Calculated properties

Formula	Functional	Remark	Electron barrier [eV]	Hole barrier [eV]
MoSi2 on CdS(10-10)	r²SCAN with HSE06 band edges	this method failed a lab check: a barrier's change between two contacts on one III–V crystal; this method failed a lab check: a barrier's change between two nitrides or other such compounds on Si or Ge	0.195	1.97